Simulation summary

Formula  Symmetry  Case  Functional  Calculated energy gap [eV]
VCrB2  Amm2  (1,1) superlattice  DFT-r2SCAN  0.00